* TiCuGa (P63/mmc): r²SCAN modulus of rigidity 82.9 GPa, Young's modulus E 206 GPa, ν 0.25, density ρ 6.98 g/cm3, inverse volume compressibility 133 GPa, universal anisotropy index (5G_V/G_R + K_V/K_R − 6) 0.10
* monoclinic Ba5Nb2O9(O2) (C2/c, #15): r²SCAN modulus of rigidity 38.5 GPa, Young's modulus E 100 GPa, ν 0.30, density ρ 5.97 g/cm3, inverse volume compressibility 80.3 GPa, universal anisotropy index (5G_V/G_R + K_V/K_R − 6) 0.46
* Ba3NiSn2O9 (P-3m1): r2SCAN+U modulus of rigidity 80.9 GPa, Young's modulus E 196 GPa, ν 0.21, density ρ 6.98 g/cm3, inverse volume compressibility 112 GPa, universal anisotropy index (5G_V/G_R + K_V/K_R − 6) 0.06
* hexagonal Y3NiIr2Al3 intermetallic (P-62m, #189): r²SCAN modulus of rigidity 36.5 GPa, Young's modulus E 99.4 GPa, ν 0.36, density ρ 7.85 g/cm3, inverse volume compressibility 119 GPa, universal anisotropy index (5G_V/G_R + K_V/K_R − 6) 1.1